Computed values

CaFeNiO9P2 (Pnma, #62)
functional: HSE06
maximum absolute local magnetic moment on Fe (atomic-sphere integration): 3.38 Bohr magnetons
maximum absolute local magnetic moment on Ni (atomic-sphere integration): 1.73 Bohr magnetons

BaFe2CmO5 (P4/mmm, #123)
functional: HSE06
largest site-projected moment magnitude in the curium atomic spheres: 6.55 Bohr magnetons
maximum absolute local magnetic moment on Fe (atomic-sphere integration): 3.76 Bohr magnetons

thallium silver manganese chloride (Tl3AgMn2Cl8) (P-3m1, #164)
functional: HSE06
maximum absolute local magnetic moment on Mn (atomic-sphere integration): 4.28 Bohr magnetons

strontium nickel niobium oxide (Sr3NiNb2O9) (P-3m1, #164)
functional: HSE06
maximum absolute local magnetic moment on Ni (atomic-sphere integration): 1.72 Bohr magnetons